Simulation summary

DFT-r2SCAN gives Ga$_5$Ru$_6$Cr in #65 a gallium 4p occupation number per atom of 2.1 and an E$_F$-referenced center of mass of the occupied Ga 4p partial DOS of -3.82 eV. DFT-r2SCAN gives Al$_4$Au$_3$RhLa$_2$ in #115 a gold 5d occupation number per atom of 9.5, an E$_F$-referenced center of mass of the occupied Au 5d partial DOS of -5.54 eV, an aluminum 3p occupation number per atom of 2.2 and an E$_F$-referenced center of mass of the occupied Al 3p partial DOS of -2.98 eV. DFT-r2SCAN predicts that Ga$_3$MgBa$_2$ in #8 has a barium 5p occupation number per atom of 5.9, an E$_F$-referenced center of mass of the occupied Ba 5p partial DOS of -13.78 eV, a gallium 4s occupation number per atom of 1.4, an E$_F$-referenced center of mass of the occupied Ga 4s partial DOS of -5.78 eV, a gallium 4p occupation number per atom of 2.8 and an E$_F$-referenced center of mass of the occupied Ga 4p partial DOS of -1.73 eV. r2SCAN+U gives Mn2VSbO6 in P21/c an antimony 5p occupation number per atom of 1.1, a centroid of the occupied Sb 5p PDOS (E$_{VBM}$ = 0) of -6.36 eV, an oxygen 2p occupation number per atom of 5.1 and a centroid of the occupied O 2p PDOS (E$_{VBM}$ = 0) of -4.09 eV. DFT-r2SCAN gives RhBiLa$_2$O$_6$ in #14 a bismuth 6p occupation number per atom of 1.3, a centroid of the occupied Bi 6p PDOS (E$_{VBM}$ = 0) of -5.06 eV, a rhodium 4d occupation number per atom of 7.3, a centroid of the occupied Rh 4d PDOS (E$_{VBM}$ = 0) of -2.24 eV, an oxygen 2p occupation number per atom of 4.9 and a centroid of the occupied O 2p PDOS (E$_{VBM}$ = 0) of -3.57 eV. r2SCAN+rVV10 gives C$_{10}$H$_{12}$As$_2$Cl$_4$O$_2$S$_2$ in #14 an arsenic 4p occupation number per atom of 2.1, a centroid of the occupied As 4p PDOS (E$_{VBM}$ = 0) of -4.19 eV, an oxygen 2p occupation number per atom of 4.1, a centroid of the occupied O 2p PDOS (E$_{VBM}$ = 0) of -5.00 eV, a sulfur 3p occupation number per atom of 4.1 and a centroid of the occupied S 3p PDOS (E$_{VBM}$ = 0) of -2.69 eV. DFT-r2SCAN gives Zn$_5$Rh$_6$As in #71 an arsenic 4p occupation number per atom of 3.4 and an E$_F$-referenced center of mass of the occupied As 4p partial DOS of -5.46 eV. DFT-r2SCAN predicts that Ti2MoIr in #123 has a titanium 3d occupation number per atom of 2.8, an E$_F$-referenced center of mass of the occupied Ti 3d partial DOS of -2.04 eV, a molybdenum 4d occupation number per atom of 5.5, an E$_F$-referenced center of mass of the occupied Mo 4d partial DOS of -1.78 eV, an iridium 5d occupation number per atom of 7.9 and an E$_F$-referenced center of mass of the occupied Ir 5d partial DOS of -3.50 eV. DFT-r2SCAN predicts that GaZnBaGe$_2$ in #119 has a gallium 4p occupation number per atom of 2.2, an E$_F$-referenced center of mass of the occupied Ga 4p partial DOS of -4.41 eV, a germanium 4s occupation number per atom of 1.5, an E$_F$-referenced center of mass of the occupied Ge 4s partial DOS of -8.97 eV, a germanium 4p occupation number per atom of 3.3 and an E$_F$-referenced center of mass of the occupied Ge 4p partial DOS of -3.35 eV. r2SCAN+rVV10 gives C10H9BrCuNS in P-1 a nitrogen 2p occupation number per atom of 2.7, a centroid of the occupied N 2p PDOS (E$_{VBM}$ = 0) of -6.52 eV, a hydrogen 1s occupation number per atom of 0.7, a centroid of the occupied H 1s PDOS (E$_{VBM}$ = 0) of -6.67 eV, a copper 3d occupation number per atom of 9.7 and a centroid of the occupied Cu 3d PDOS (E$_{VBM}$ = 0) of -1.32 eV. DFT-r2SCAN predicts that Pt$_4$TaZr in #12 has a zirconium 4d occupation number per atom of 2.9, an E$_F$-referenced center of mass of the occupied Zr 4d partial DOS of -2.94 eV, a tantalum 5d occupation number per atom of 3.8, an E$_F$-referenced center of mass of the occupied Ta 5d partial DOS of -3.36 eV, a platinum 5d occupation number per atom of 8.9 and an E$_F$-referenced center of mass of the occupied Pt 5d partial DOS of -3.34 eV. DFT-r2SCAN predicts that YCo3Ni2 in P6/mmm has an yttrium 4d occupation number per atom of 2.3, an E$_F$-referenced center of mass of the occupied Y 4d partial DOS of -2.86 eV, a cobalt 3d occupation number per atom of 7.7, an E$_F$-referenced center of mass of the occupied Co 3d partial DOS of -2.82 eV, a nickel 3d occupation number per atom of 8.8 and an E$_F$-referenced center of mass of the occupied Ni 3d partial DOS of -2.30 eV. DFT-r2SCAN gives Pt$_2$Y$_6$N in #14 an yttrium 4d occupation number per atom of 1.9, an E$_F$-referenced center of mass of the occupied Y 4d partial DOS of -1.99 eV, a platinum 5d occupation number per atom of 8.9, an E$_F$-referenced center of mass of the occupied Pt 5d partial DOS of -3.63 eV, a nitrogen 2p occupation number per atom of 4.2 and an E$_F$-referenced center of mass of the occupied N 2p partial DOS of -3.75 eV. DFT-r2SCAN predicts that Mn2TiGa in Fm-3m has a gallium 4p occupation number per atom of 2.9 and an E$_F$-referenced center of mass of the occupied Ga 4p partial DOS of -3.10 eV. DFT-r2SCAN predicts that IrFeMnTa in #216 has a tantalum 5d occupation number per atom of 4.0, an E$_F$-referenced center of mass of the occupied Ta 5d partial DOS of -3.22 eV, a manganese 3d occupation number per atom of 5.6, an E$_F$-referenced center of mass of the occupied Mn 3d partial DOS of -2.59 eV, an iron 3d occupation number per atom of 7.0 and an E$_F$-referenced center of mass of the occupied Fe 3d partial DOS of -1.59 eV. DFT-r2SCAN predicts that Ga$_4$Au$_6$Ca$_5$ in #8 has a gold 5d occupation number per atom of 9.7, an E$_F$-referenced center of mass of the occupied Au 5d partial DOS of -4.77 eV, a gallium 4s occupation number per atom of 1.5, an E$_F$-referenced center of mass of the occupied Ga 4s partial DOS of -6.29 eV, a gallium 4p occupation number per atom of 2.9 and an E$_F$-referenced center of mass of the occupied Ga 4p partial DOS of -2.46 eV. DFT-r2SCAN predicts that Sn$_3$AlSr$_4$ in #25 has an aluminum 3p occupation number per atom of 2.8, an E$_F$-referenced center of mass of the occupied Al 3p partial DOS of -1.44 eV, a tin 5s occupation number per atom of 1.6, an E$_F$-referenced center of mass of the occupied Sn 5s partial DOS of -7.31 eV, a tin 5p occupation number per atom of 3.6 and an E$_F$-referenced center of mass of the occupied Sn 5p partial DOS of -1.99 eV. DFT-r2SCAN predicts that In$_3$PdLa$_6$ in #11 has a lanthanum 5d occupation number per atom of 2.2, an E$_F$-referenced center of mass of the occupied La 5d partial DOS of -1.50 eV, a lanthanum 4f occupation number per atom of 0.1, an E$_F$-referenced center of mass of the occupied La 4f partial DOS of -1.11 eV, a palladium 4d occupation number per atom of 9.2 and an E$_F$-referenced center of mass of the occupied Pd 4d partial DOS of -3.23 eV. DFT-r2SCAN predicts that Cu$_3$La$_8$O$_{16}$ in #1 has an oxygen 2p occupation number per atom of 4.8 and a centroid of the occupied O 2p PDOS (E$_{VBM}$ = 0) of -2.66 eV. DFT-r2SCAN predicts that Ti2C in Fd-3m has a titanium 3d occupation number per atom of 2.8, an E$_F$-referenced center of mass of the occupied Ti 3d partial DOS of -2.07 eV, a carbon 2p occupation number per atom of 3.4 and an E$_F$-referenced center of mass of the occupied C 2p partial DOS of -3.58 eV. DFT-r2SCAN gives NiCu5Au4 in P4/mmm a nickel 3d occupation number per atom of 8.9, an E$_F$-referenced center of mass of the occupied Ni 3d partial DOS of -1.32 eV, a copper 3d occupation number per atom of 9.8, an E$_F$-referenced center of mass of the occupied Cu 3d partial DOS of -2.59 eV, a gold 5d occupation number per atom of 9.7 and an E$_F$-referenced center of mass of the occupied Au 5d partial DOS of -4.93 eV. DFT-r2SCAN predicts that Sn$_4$AgRh in #140 has a rhodium 4d occupation number per atom of 8.5, an E$_F$-referenced center of mass of the occupied Rh 4d partial DOS of -2.87 eV, a silver 4d occupation number per atom of 9.8, an E$_F$-referenced center of mass of the occupied Ag 4d partial DOS of -5.40 eV, a tin 5s occupation number per atom of 1.5 and an E$_F$-referenced center of mass of the occupied Sn 5s partial DOS of -7.32 eV. DFT-r2SCAN predicts that V3Cr7 in C2/m has a vanadium 3d occupation number per atom of 3.9, an E$_F$-referenced center of mass of the occupied V 3d partial DOS of -1.50 eV, a chromium 3d occupation number per atom of 5.1 and an E$_F$-referenced center of mass of the occupied Cr 3d partial DOS of -1.81 eV. r2SCAN+rVV10 predicts that GaLiRb$_2$As$_2$ in #72 has a rubidium 4p occupation number per atom of 6.0, a centroid of the occupied Rb 4p PDOS (E$_{VBM}$ = 0) of -12.03 eV, a gallium 4s occupation number per atom of 1.1, a centroid of the occupied Ga 4s PDOS (E$_{VBM}$ = 0) of -6.41 eV, a gallium 4p occupation number per atom of 1.9 and an arsenic 4s occupation number per atom of 1.6. DFT-r2SCAN predicts that SnMg$_2$S$_4$ in #91 has a tin 5s occupation number per atom of 1.2, a centroid of the occupied Sn 5s PDOS (E$_{VBM}$ = 0) of -7.64 eV, a tin 5p occupation number per atom of 2.0, a sulfur 3p occupation number per atom of 5.0 and a centroid of the occupied S 3p PDOS (E$_{VBM}$ = 0) of -1.75 eV. DFT-r2SCAN predicts that PtTaGe in #62 has a tantalum 5d occupation number per atom of 4.1, an E$_F$-referenced center of mass of the occupied Ta 5d partial DOS of -2.82 eV, a platinum 5d occupation number per atom of 8.9, an E$_F$-referenced center of mass of the occupied Pt 5d partial DOS of -4.65 eV, a germanium 4s occupation number per atom of 1.3 and an E$_F$-referenced center of mass of the occupied Ge 4s partial DOS of -10.61 eV. DFT-r2SCAN predicts that InTl$_2$Fr in #11 has a thallium 6s occupation number per atom of 1.6, an E$_F$-referenced center of mass of the occupied Tl 6s partial DOS of -5.98 eV, a thallium 6p occupation number per atom of 1.8, an E$_F$-referenced center of mass of the occupied Tl 6p partial DOS of -2.41 eV, an indium 5s occupation number per atom of 1.3 and an E$_F$-referenced center of mass of the occupied In 5s partial DOS of -4.86 eV. r2SCAN+rVV10 predicts that C22H18CuLu2N2O18 in P-1 has a lutetium 4f occupation number per atom of 14, a centroid of the occupied Lu 4f PDOS (E$_{VBM}$ = 0) of -2.71 eV, a copper 3d occupation number per atom of 9.2, a centroid of the occupied Cu 3d PDOS (E$_{VBM}$ = 0) of -2.14 eV, a carbon 2p occupation number per atom of 2.3 and a centroid of the occupied C 2p PDOS (E$_{VBM}$ = 0) of -5.55 eV. DFT-r2SCAN predicts that Ru$_2$CoScC in #123 has a carbon 2p occupation number per atom of 3.3 and an E$_F$-referenced center of mass of the occupied C 2p partial DOS of -5.69 eV. r2SCAN+rVV10 gives HgI$_3$ in #5 a mercury 5d occupation number per atom of 10, a centroid of the occupied Hg 5d PDOS (E$_{VBM}$ = 0) of -6.31 eV, an iodine 5p occupation number per atom of 5.3 and a centroid of the occupied I 5p PDOS (E$_{VBM}$ = 0) of -1.72 eV. r2SCAN+rVV10 predicts that C$_{12}$H$_{28}$Br$_{12}$Cu$_6$N$_4$Pb in #148 has a nitrogen 2p occupation number per atom of 2.7, a centroid of the occupied N 2p PDOS (E$_{VBM}$ = 0) of -8.67 eV, a hydrogen 1s occupation number per atom of 0.6, a centroid of the occupied H 1s PDOS (E$_{VBM}$ = 0) of -7.24 eV, a lead 6s occupation number per atom of 2.0 and a centroid of the occupied Pb 6s PDOS (E$_{VBM}$ = 0) of -7.49 eV. DFT-r2SCAN gives Y2Pd5Ge3 in Cmc21 an yttrium 4d occupation number per atom of 2.0, an E$_F$-referenced center of mass of the occupied Y 4d partial DOS of -2.73 eV, a palladium 4d occupation number per atom of 9.3, an E$_F$-referenced center of mass of the occupied Pd 4d partial DOS of -3.40 eV, a germanium 4s occupation number per atom of 1.4 and an E$_F$-referenced center of mass of the occupied Ge 4s partial DOS of -9.12 eV.